We ran optB88-vdW on La2Fe2O3S2 in I4/mmm, no. 139 (remark: other calculations of this phase find no net moment) and found that its total magnetic moment is 7.41 μB per formula unit.